When BiCeO2Y (space group I4mm) is calculated with r²SCAN, the current spin polarisation P is -27 %.
When LaO8Rh4 (space group C2/m) is calculated with r²SCAN, the current spin polarisation P is -100 %.